Computed values

1. Co₂FeVO₆ [P1̄]: PBE+U total spin moment 0.00 μB/formula unit
2. Na2Cu2SeS [P-6m2]: r²SCAN+rVV10 total spin moment 0.00 μB/formula unit
3. La₂NiGaO₆ [C2/m]: r²SCAN+U total spin moment 1.0 μB/formula unit
4. MnSnSe₄ [P2/m]: DFT-LDA (remark: other calculations of this phase find no net moment) total spin moment 2.83 μB/formula unit
5. Y₂AgTe [Cmcm]: HSE06 hybrid DFT total spin moment 0.00 μB/formula unit
6. tolbachite (cupric chloride) [C2/m]: BLYP (remark: it relaxed far from the starting structure; in its own antiferromagnetic order) total spin moment 0.00 μB/formula unit
7. BaSr₃Zn₄Sn₁₉ [R3c]: r²SCAN+rVV10 total spin moment 0.00 μB/formula unit
8. silver thioarsenite (Ag₃AsS₃) [P2₁3]: r2SCAN meta-GGA total spin moment 0.00 μB/formula unit
9. NaCa₃S₂Br₃ [P3m1]: r²SCAN+rVV10 total spin moment 0.00 μB/formula unit
10. FeCo₄Ga₃ [P4/mmm]: r2SCAN meta-GGA total spin moment 0.00 μB/formula unit
11. BiMn6O8 [Fm-3m]: r2SCAN meta-GGA total spin moment 0.54 μB/formula unit
12. zircon-type samarium chromate(V): DFT (PBE) (remark: 4f moments left out) total spin moment 1.00 μB/formula unit
13. Fe5Ni2 [C2/m]: DFT (PBE) total spin moment 13.48 μB/formula unit
14. Ag₂CoSi₂O₆ [Fdd2]: r2SCAN meta-GGA (remark: another spin order may be lower) total spin moment 3.00 μB/formula unit
15. VCo2 [Immm]: WC (remark: another spin order may be lower) total spin moment 1.46 μB/formula unit
16. Ca₄SnTe₅ [P2₁/m]: r2SCAN meta-GGA total spin moment 0.00 μB/formula unit
17. Hf2BeSiTe [P-6m2]: r2SCAN meta-GGA total spin moment 0.00 μB/formula unit
18. FeScTaO5 [Cc]: r²SCAN+U total spin moment 0.00 μB/formula unit
19. LiMnVO₄ [P4₁22]: r²SCAN+U total spin moment 0.00 μB/formula unit
20. Li₂MgSiS₄ [Pmn2₁]: r²SCAN+rVV10 total spin moment 0.00 μB/formula unit
21. HfGa26As27 [F-43m]: r2SCAN meta-GGA total spin moment 0.95 μB/formula unit
22. Ba₃Ni₂MoO₉ [P6₃/mmc]: r2SCAN meta-GGA (remark: another spin order may be lower) total spin moment 2.00 μB/formula unit
23. zirconium oxide (ZrO₂) [Pbcn]: r2SCAN meta-GGA total spin moment 0.00 μB/formula unit
24. Eu₂CrGa₈ [P4/mmm]: PBE+U (remark: another spin order may be lower) total spin moment 11.29 μB/formula unit
25. FeCo₂Ni₅ [Cmmm]: r2SCAN meta-GGA (remark: another spin order may be lower) total spin moment 10.15 μB/formula unit
26. GdIn [Pm3̄m]: r2SCAN meta-GGA (remark: another spin order may be lower) total spin moment 7.49 μB/formula unit
27. V3GeO8 [Immm]: HSE06 hybrid DFT (remark: another spin order may be lower) total spin moment 3.0 μB/formula unit
28. FeTa2TeS5 [Cm]: DFT-LDA (remark: another spin order may be lower) total spin moment 2.04 μB/formula unit
29. NaPbI3 [R3c]: r²SCAN+rVV10 total spin moment 0.00 μB/formula unit
30. CsAuCl₃ [P4/mbm]: rev-vdW-DF2 total spin moment 0.00 μB/formula unit
31. BaSrCaFeSe₆ [F4̄3m]: DFT (PBEsol) (remark: another spin order may be lower) total spin moment 2.54 μB/formula unit
32. CaPbTi₂O₆ [Pmc2₁]: HSE06 hybrid DFT total spin moment 0.00 μB/formula unit